First-principles data

crystal  symmetry  method  cell volume [Å³]  number of atoms in the cell
Ni3Au2Cd3  Pmmm  PET-OMAD-S (machine-learned potential)  121.1  8